First-principles data

When HfZrTi [P63/mmc] is calculated with r2SCAN, the K0 is 95 GPa.